Calculated properties

[r²SCAN+D3(BJ)] Al1 Ga1 Se3 in Cmc21, freestanding sheet, N = 3 layers: cleavage energy E_cl = 0.32 J m⁻²
[r²SCAN+rVV10] Hf1 S1 Se1 in P3m1, temperature: 600 K: lattice heat conductivity = 4.8 W m⁻¹ K⁻¹, κ_L (isotopically pure) = 4.8 W m⁻¹ K⁻¹, phonon thermal conductivity κ_ph in grains of size 100 nm = 3.1 W m⁻¹ K⁻¹, phonon thermal diffusivity = 2.8 mm²/s, heat capacity at constant volume (C_v) = 1.71 MJ/(m³ K), heat-capacity-weighted relative anharmonic linewidth (% of phonon frequency) = 6.6
[DFT (r2SCAN)] ScZrCu3 in C2/m: cell volume per atom = 16.1 A^3/atom
[optB88-vdW] Cs1 F6 Lu1 Zn1 in P312: calculated E_gap = 5.49 eV
[DD-RSH-CAM] As2 Hf2 Ir1 Rh1 in Pm, C on the As site, Wyckoff position 1b at (0.12, 0.5, 0.88) (remark: further charges may be stable): (-1/+1) transition level above the valence band = 0.12 eV, (-1/+1) transition level below the conduction band = 0.36 eV
[r²SCAN shifted to the HSE06 gap] Ac6 Np1 O12 in R-3: static refractive index n(0) = 1.97, high-frequency relative permittivity = 3.89, n at 589 nm = 2.01, long-wavelength refractive-index anisotropy = 0.032, birefringence at a wavelength of 589 nm = 0.035, Abbe number V_d = 32
[DFT (r2SCAN)] Mg3Pt2 in P-3m1: mean Bader effective charge Q_B of Mg = 1.57 e, mean Bader effective charge Q_B of Pt = -2.35 e
[DFT (r2SCAN)] antiperovskite Fe3RhN in Pm-3m, (110) surface, ending in half a plane of Fe over FeRhN: surface formation energy = 2.20 J m⁻²
[DFT (r2SCAN)] Ba1 N1 Nb3 O7 in Cm: N 2p electron count per atom (filled states) = 4.0, occupied N 2p band center relative to the valence band maximum = -1.14 eV
[DFT (PBEsol)] Sn1 Zr2 in I4/mcm: single-crystal elastic constant C33 = 214.3 GPa, single-crystal elastic constant C44 = 93.02 GPa, VRH Poisson's ratio = 0.245, aggregate compressional wave velocity V_P = 5.209 km/s, speed of sound (shear waves, polycrystal) = 3.029 km/s, θ_D from the mean sound velocity = 356.0 K
[MACE-MPA-0 (machine-learned potential)] Ba6Sr5CaMg4 in C2/m, +2% biaxial strain in the (010) plane, other dimensions held: E(ε) − E(0) = 3.684 meV/atom, mean in-plane stress σ_∥ (positive = tensile) = 0.587 GPa
[r²SCAN with HSE06 band edges] hafnium silicate (HfSiO4) in I41/amd, Al on the Si site, under the most favorable growth conditions for the defect (remark: further charges may be stable): formation energy at the VBM for charge state 0 = 2.14 eV, formation energy at the VBM for charge state -1 = 3.29 eV
[r²SCAN+U and HSE06] Ba1 Mo2 O16 P4 in P21/c: static ε_r = 8.5
[DFT (r2SCAN)] D019 Fe3Ga in P63/mmc, Mn substituting for Fe, 1 in 18 (remark: doubtful: the cells may differ in a second way, such as a distortion that only some of them made, so their differences needn't come from the stated change): energy of substitution = -0.09 eV
[r²SCAN+rVV10] C9H7Mo2N7O6 in P-1: bulk modulus B_0 = 20 GPa
[DFT (r2SCAN)] Al2 Ga3 N4 P1 in Imm2: mean bond length at the Ga site for 2-fold coordination = 1.992 angstrom
[DFT (r2SCAN)] Ni2 Sc1 Zr2 in P4/mbm: rigidity modulus = 35.5 GPa, Young's modulus = 97.0 GPa, Poisson ratio = 0.37, density ρ = 6.48 g/cm3, bulk modulus (K) = 121 GPa, universal elastic anisotropy (A_U) = 0.86
[r²SCAN shifted to the HSE06 gap] CaBi2ZrO6 in R3: refractive index for 589 nm light polarised normal to the c axis = 2.32, refractive index along the c axis at 589 nm = 2.26
[r²SCAN+rVV10] Cl3 Cs1 Pd1 in Pm-3m: n-type DOS effective mass = 1.6 m0, electron effective density of states (Nc) at 300 K = 5.2e+19 per cm³, CB1–CB2 separation within the CBM spin channel = 1.68 eV, m_h* = 0.30 m0, hole DOS effective mass = 3.7 m0, hole effective density of states (Nv) at 300 K = 1.8e+20 per cm³
[DFT (r2SCAN)] C3 Ga3 Mo2 Zr4 in C2/c: ρλ product along the least favorable axis = 49.6 ×10⁻¹⁶ Ω m²
[DFT (r2SCAN)] N5 Ti2 W3 in C2: density ρ = 12.10 g/cm3, cohesive energy = 6.77 eV/atom, D(E_F) = 0.20 per eV per atom
[r²SCANh] gallium arsenide (GaAs): θ_D = 357 K; vs measured: Debye temperature 362 K (273.2 K, calorimetric)
[DFT (r2SCAN)] Al12 Ce3 Ru4 in P63/mmc: net magnetic moment μ = 0.00 μB per atom
[r²SCAN+U] Ba1 Mn1 O6 U1 in P312: mean Bader effective charge Q_B of Ba = 1.70 e, mean Bader effective charge Q_B of Mn = 1.99 e, mean Bader effective charge Q_B of U = 2.98 e, mean Bader effective charge Q_B of O = -1.11 e
[r²SCAN+rVV10] Ag1 Al4 In1 Te8 (100) surface in C2, terminated by Te (out of AlTe2), with AlTe (out of AlTe2) and Te beneath: outward relaxation of surface Te atoms relative to the slab center = 0.03 angstrom
[DFT (r2SCAN)] Al1 Cd3 Sc4 in P4/mmm: calculated E_gap = 0.00 eV
[TASK] wurtz-stannite Li2CdGeS4, with r2SCAN cell and atomic positions: calculated E_gap = 3.78 eV; vs measured: optical gap 3.15 eV (powder, direct, diffuse reflectance)
[WC] Cu1 Sn1 Zr6 in Pm-3: density of states within about 0.2 eV of the Fermi energy = 0.684 states/eV per atom
[r²SCAN+rVV10] C6H6AgNO4 in P21/c: ΔE_hull = 301 meV/atom, cohesive energy = 4.81 eV/atom, density ρ = 2.58 g/cm3
[optB88-vdW] Ag2 As3 Au2 O8 P1 in Pm (remark: doubtful: it includes the strain energy of another functional's geometry): ΔE_mix vs. Pm AgAuP2O4 and Pm AgAuAs2O4 = 3.633 meV/atom
[r²SCAN+rVV10 with HSE06 band edges] Pnma Sr2Si(001) on P63/mmc K3P(0001): VBM of Sr2Si relative to K3P = 0.69 eV, CBM of Sr2Si relative to K3P = 0.61 eV
[DFT (r2SCAN)] Zr5Cd3 in P4/mmm: absorptive part of the interband relative permittivity at 0.5 eV = 67, absorptive part of the interband relative permittivity at 0.75 eV = 44, absorptive part of the interband relative permittivity at 1 eV = 34, absorptive part of the interband relative permittivity at 1.25 eV = 29, absorptive part of the interband relative permittivity at 1.5 eV = 26, absorptive part of the interband relative permittivity at 2 eV = 19